DFT results

* Ba₂Ta₅O₉ in P4/mmm: r2SCAN modulus of rigidity 127 GPa, Young's modulus (Y) 316 GPa
* antiperovskite Y₃AlC, Hg substitutional on Al (HgAl), site fraction 1/8: r2SCAN0 largest local magnetic moment (spin contribution) 0.158 μB
* MgZn₂WN₄ in I4̄2m: r2SCAN highest phonon frequency ω_max 901 cm^-1, mean phonon frequency 386 cm^-1, ΘD from the first moment of the phonon DOS 740 K, largest gap in the vibrational density of states (VDOS) 133 cm^-1, zero-point energy (ZPE) 71.8 meV atom⁻¹, heat capacity per unit mass at constant volume and 298 K 0.372 J/g·K
* Y₂(CN₂)₃ in R3̄c, electrons in the conduction band: HSE06 with spin–orbit coupling max. power factor/τ (T = 300 K) 19 ×10¹⁰ W/(m K² s), max. power factor/τ (T = 600 K) 31 ×10¹⁰ W/(m K² s), max. power factor/τ (T = 900 K) 37 ×10¹⁰ W/(m K² s)
* SrPtCuIn₅ in Imm2: r2SCAN average net Bader charge per Sr atom 1.42 e, average net Bader charge per Pt atom -1.42 e, average net Bader charge per Cu atom -0.55 e, average net Bader charge per In atom 0.11 e
* Y2TiMoO8 in I-4, holes: r2SCAN with spin–orbit coupling Seebeck coefficient S at room temperature and doping concentration 1e+18 cm⁻³ 762 μV K⁻¹, Seebeck coefficient S at room temperature and doping concentration 1e+19 cm⁻³ 564 μV K⁻¹, Seebeck coefficient S at room temperature and doping concentration 1e+20 cm⁻³ 367 μV K⁻¹, Seebeck coefficient S at room temperature and doping concentration 1e+21 cm⁻³ 183 μV K⁻¹
* C₁₄H₂₄Si₂ in C2/m, P = 0.5 GPa: HSE06+BSE binding energy of the lowest Q = 0 exciton 2.367 eV, n_BSE(589 nm) 1.772
* C₃H₁₈N₉O₈Ta in Pc: r2SCAN+rVV10 N–H nearest-neighbor distance 1.01 Å, C–N nearest-neighbor distance 1.33 Å, O–O nearest-neighbor distance 1.49 Å, Ta–O nearest-neighbor distance 2.01 Å
* Hf₂ZrTaGaSi in C2: r2SCAN bulk modulus 151 GPa
* CaIrAsO₆ in P3̄1c: r2SCAN modulus of rigidity 57.7 GPa, Young's modulus (Y) 150 GPa, Poisson's ratio 0.30, calculated density 6.08 g/cm^3, bulk modulus B 107 GPa, elastic anisotropy index Aᵁ 1.0
* Ba₂SnBi in P4/mmm: PET-OMat-S (machine-learned potential) V/N 38.6 Å3/atom
* Sc₂VAsO₈ in Amm2: HSE06 V/N 13.1 Å3/atom
* La21Mn8C12Bi7 in Fm-3m, (100) surface, ending in half a plane of C over 4 La and, on the other side, ending in half a plane of C over La5Bi5: r2SCAN average surface energy of the two slab faces 0.84 J/m2, mean direction-averaged surface stress (tensile positive) 0.9 N/m
* Li₄Al₂₀O₃₁ in R3: r2SCAN V/N 9.0 Å3/atom
* BaY₃Pd in Pm3̄m: PBEsol bulk modulus 45 GPa
* LaSc₃Se₆ in P2₁/m: r2SCAN modulus of rigidity 32.4 GPa, Young's modulus (Y) 83.7 GPa, Poisson's ratio 0.29, calculated density 5.11 g/cm^3, bulk modulus B 66.0 GPa, elastic anisotropy index Aᵁ 0.43
* SrGe₃Cl₈ in Cm: r2SCAN+rVV10 electron effective mass for density of states calculations 3.0 m0, conduction-band effective DOS at room temperature 1.3e+20 cm⁻³, spacing of the two lowest CBs 0.13 eV, hole eff. mass 0.62 m0, m*_DOS,h 2.8 m0, effective valence band density of states (300 K) 1.2e+20 cm⁻³
* C9H14N4O4 in P21: r2SCAN+rVV10 E above hull 224 meV atom⁻¹, E_coh 4.60 eV atom⁻¹, calculated density 1.61 g/cm^3
* double perovskite Ba2YBiO6 in Fm-3m, (110) surface: r2SCAN surface energy γ 1.19 J/m2
* Ti3Cu4 in I4/mmm, (107) surface: r2SCAN electron work function 4.18 eV
* CrNb₂O₆ in P4₂/mnm: r2SCAN+U electron effective mass 1.80 m0
* Mo2As3 in C2/m, -1.6% biaxial strain in the (001) plane: PBEsol electronic DOS in a window of about ±0.2 eV centered on the Fermi energy 0.402 states/eV per atom, elastic strain energy 7.978 meV atom⁻¹, mean in-plane stress (negative in compression) -4.866 GPa
* In₅GaP₆ in P31m: r2SCAN electron effective mass 0.09 m0
* CoAuCu in P3m1, +3% biaxial strain parallel to (112̄0), zero out-of-plane strain: HISS electronic DOS in a window of about ±0.2 eV centered on the Fermi energy 0.246 states/eV per atom, spin polarization ratio near the Fermi energy -8.77 %, largest local magnetic moment (spin contribution) 2.005 μB, elastic strain energy 19.12 meV atom⁻¹, mean in-plane stress (negative in compression) 7.259 GPa
* Rb₂U₃PuO₁₂ in R3̄m: r2SCAN VB1–VB2 splitting in the spin channel of the VBM 0.22 eV, splitting between the highest spin-up and highest spin-down valence states 1.16 eV
* X2-Sc₂SiO₅ in C2/c, at a temperature of 300 K: r2SCAN intragranular κ_lat along the a axis (grain size 100 nm) 3.2 W/m-K, grain-interior phonon thermal conductivity parallel to b at 100 nm grain size 2.8 W/m-K, lattice thermal conductivity κL of an individual 100 nm crystallite along the c axis 2.8 W/m-K
* ZrAl2Ge2 in Cmcm: r2SCAN ρλ along the worst axis 27.5 ×10⁻¹⁶ Ω m²
* a-AlSiO (atomic ratio Al:Si:O = 25:12.5:62.5), In substitutional on Al (InAl), mean across sites: HSE06 (remark: this method missed its lab check; a learned potential made the glass; HSE06 spreads holes too much in silica; often inside a band) vertical CTL (-1 → -2) vs. VBM 5.95 eV, vertical trap depth below the conduction band edge for q = -1 → -2 -0.21 eV
* C10H17N3O5 in P-1: r2SCAN+rVV10 V/N 8.3 Å3/atom
* TbAl3(BO3)4 in R32: r2SCAN average vibrational frequency of the terbium atoms 127 cm^-1, average vibrational frequency of the aluminum atoms 420 cm^-1, average vibrational frequency of the boron atoms 918 cm^-1, average vibrational frequency of the oxygen atoms 553 cm^-1
* LiAg₃I₄ in I4̄2m: PET-OMAD-S (machine-learned potential) V/N 33.2 Å3/atom
* BeSn₂ZnTe₄ in C2/m: r2SCAN lowest optical-branch frequency at the BZ center (negative for an imaginary mode) -173.6 cm^-1